Calculated properties

Au5Cu in P4/mmm by DFT-PBEsol → phonon-limited basal-plane resistivity at 300 K 2.718 μΩ-cm, c-axis resistivity due to electron-phonon scattering at 300 K 2.949 μΩ-cm, total EPC strength λ 0.181, conduction-electron mean free path at 300 K 32.08 nm